Calculated properties

compound & space group & case & functional & remark & result & measured \\
\hline
Rb2SrCd2S4 & C2/m & - & DD-RSH-CAM & - & theoretical lowest direct bandgap 3.629 eV & - \\
La2SrS2F4 & I4/mmm, tetragonal & (001) plane strained biaxially by +0.5% & DFT (r2SCAN) & - & theoretical lowest direct bandgap 2.260 eV & - \\
AlGaBaTe4 & P4/nbm, tetragonal & - & DFT-PBEsol & - & theoretical lowest direct bandgap 0.797 eV & - \\
Ag4SiGeS6 & Cm, monoclinic & - & BLYP & doubtful: the gap is so narrow that the bands may be crossed or inverted & theoretical lowest direct bandgap 0.241 eV & - \\
ZnS (zinc(II) sulfide) & P3m1, trigonal & (10-10) plane strained biaxially by -0.5% & DFT (r2SCAN) & - & theoretical lowest direct bandgap 2.755 eV & unstrained ZnS (sphalerite, F-43m): band gap = 3.6 eV (at Γ) \\
Al3Ga5TeSe7 & P3m1, trigonal & (0001) plane strained biaxially by -2.25% & LC-ωPBE & - & theoretical lowest direct bandgap 5.956 eV & - \\
AlMg2CuS4 & I-4, tetragonal & - & hybrid DFT (HSE06) & - & theoretical lowest direct bandgap 3.470 eV & - \\
LaYTa2O8 & P2 & - & DD-RSH-CAM & - & theoretical lowest direct bandgap 7.089 eV & - \\
C6H6BrN & P2_1/m, monoclinic & - & HSE06+D3(BJ) & - & theoretical lowest direct bandgap 4.883 eV & - \\
BaGeS2O8 & R-3m & - & hybrid DFT (HSE06) & - & theoretical lowest direct bandgap 5.439 eV & - \\
PbSiN2 & I-42d & - & LAK & - & theoretical lowest direct bandgap 1.273 eV & - \\
BaSr7Ge16 & Pm & - & hybrid DFT (HSE06) & - & theoretical lowest direct bandgap 0.944 eV & - \\
Ge7S2Se2Te3 & C2/m, monoclinic & - & hybrid DFT (HSE06) & - & theoretical lowest direct bandgap 0.399 eV; harmonic average of the effective mass of holes over crystal directions 0.053 mₑ & - \\
Li3N (trilithium nitride) & Pm-3m, cubic & - & hybrid DFT (HSE06) & - & theoretical lowest direct bandgap 2.571 eV & - \\
RuSr2H6 & Fm-3m, cubic & (110)-oriented surface, thickness t = 10.6 Å & HISS+SOC & - & theoretical lowest direct bandgap 3.443 eV & - \\
C28H24N2O4S4 & P-1, triclinic & - & optB88-vdW & - & theoretical lowest direct bandgap 1.311 eV & - \\
GeC (germanium carbide) & P-6m2, hexagonal & - & DFT (r2SCAN) & - & theoretical lowest direct bandgap 1.670 eV & - \\
Al4GeHfO10 & Amm2, orthorhombic & pressurized to 5 GPa & hybrid DFT (HSE06) & - & theoretical lowest direct bandgap 6.110 eV & - \\
ZnTe (zinc telluride) & P6_422, hexagonal & pressurized to 6 GPa & GLLB-SC & - & theoretical lowest direct bandgap 1.373 eV & ZnTe (sphalerite, F-43m) at ambient pressure: band gap = 2.2 eV \\
InGa3AlSb5 & Cm & (010) surface, 6.6 Å film & hybrid DFT (HSE06) & - & theoretical lowest direct bandgap 0.806 eV & - \\
AuLa2LiO2Te2 & P-4m2, tetragonal & same cell size and shape as LiLa2AuO2Se2 & evGW0@r2SCAN & - & theoretical lowest direct bandgap 2.723 eV & - \\
Ag2BeGeS4 & I-4, tetragonal & - & r2SCAN0+SOC & - & theoretical lowest direct bandgap 3.625 eV & - \\
GeHfO4 & P2_1/c, monoclinic & - & rev-vdW-DF2 & - & theoretical lowest direct bandgap 2.664 eV & - \\
cubic potassium trifluorozincate & - & (001) plane strained biaxially by +3% & DFT (LDA) & - & theoretical lowest direct bandgap 5.049 eV & - \\
AlRbSe2 & I4/mcm, tetragonal & - & evGW@r2SCAN & - & theoretical lowest direct bandgap 4.996 eV & - \\
Ca2SSe & R-3m & - & DFT-PBEsol & - & theoretical lowest direct bandgap 2.767 eV & - \\
Cd2MgTe3 & P3m1, trigonal & - & DFT (r2SCAN) & - & theoretical lowest direct bandgap 1.586 eV & - \\
AgF (silver monofluoride) & P6_3/mmc, hexagonal & (0001) plane strained biaxially by -2.4% & hybrid DFT (HSE06) & doubtful: it relaxed to a cell whose proportions differ from the given one's by over 8% & theoretical lowest direct bandgap 2.045 eV; elastic strain energy 2.429 meV atom⁻¹; avg. in-plane stress (+ = tension) -1.076 GPa & unstrained AgF (Fm-3m): smallest direct gap = 4.63 eV (single crystal, direct transition at zone centre) \\
Zn3Hg3S5Se & P1 & - & DFT (r2SCAN) & - & theoretical lowest direct bandgap 0.939 eV & - \\
wurtzite BeO & P63mc & +3.6% uniaxial strain along [1-100] & mBJ & - & theoretical lowest direct bandgap 9.294 eV & unstrained BeO (P63mc): band gap = 10.6 eV \\
O1-nickel(IV) oxide & - & +3% strain along [0001], no Poisson relaxation & DD-r2SCANH & - & theoretical lowest direct bandgap 2.656 eV & - \\
SiSSe & C2/m, monoclinic & - & r2SCAN+D4 & - & theoretical lowest direct bandgap 3.130 eV & - \\